Simulation summary

* NaRu(PO4)2 (R-3): r2SCAN magnetic moment per atom 0.00 μ_B/atom
* beta-Ga2O3 (C2/m), interstitial O next to interstitial O: HSE06 (+2/0) level relative to the valence band maximum 1.33 eV, (+2/0) level's depth below the conduction band minimum 2.85 eV, (0/-2) level relative to the valence band maximum 2.89 eV, (0/-2) level's depth below the conduction band minimum 1.29 eV
* FrRbS₂ (No. 44): r2SCAN+rVV10 shifted to the HSE06 gap calculated energy difference ΔE (absorption onset minus band gap) 0.37 eV, energy at which direct absorption first reaches 10 per micrometre 4.39 eV, direct absorption coefficient at 589 nm 0.00 per μm, theoretical maximum power conversion efficiency of a 0.5 μm thick solar cell from direct absorption 4.6 %
* CuMn₂Fe₃(PO₄)₆ (No. 1): r2SCAN+U modulus of rigidity (G) 46.6 GPa, elastic modulus 123 GPa, ν 0.32, crystal density 3.56 g/cc, modulus of hydrostatic compression 107 GPa, universal elastic anisotropy index 0.86
* Hf₂PdGe₂ (No. 12): r2SCAN formation energy from the elements -0.72 eV atom⁻¹
* Hf₂TiRu (No. 123): r2SCAN volume dependence of the magnetic moment, ∂ln m/∂ln V 0.76, modulus of hydrostatic compression 137 GPa
* PdPt3Sn4 (P-3m1), (10-10) surface: r2SCAN surface energy σ 0.99 J m⁻²
* Ta4WSe10 (Cm), sheet, 1 layer: rVV10 cleaving energy 0.47 J m⁻²
* Sr₃P (No. 62): r2SCAN+rVV10 site-resolved magnetic moment (P) 0.07 μB
* ordered Zr₀.₇₅Ti₀.₂₅S₂ (No. 166), temperature: 300 K: r2SCAN+rVV10 κL along a in a single 100 nm grain 4.3 W m-1 K-1, κL ∥ b (within one 100 nm grain) 4.3 W m-1 K-1, lattice thermal conductivity along the c axis within a single 100 nm grain 0.94 W m-1 K-1
* C4H6N8O8 (P21): r2SCAN+rVV10 energy offset between the first and second valence bands 0.01 eV
* ordered Mg₀.₇₅Zn₀.₂₅V₂O₄ (No. 5): r2SCAN+U main component Vzz of the EFG tensor at Zn -0.20 ×10²¹ V/m², Zn quadrupolar asymmetry parameter ηQ 0.99, size of the Zn NMR quadrupolar coupling CQ 0.595 MHz, maximum zinc nuclear quadrupole resonance (NQR) frequency 0.158 MHz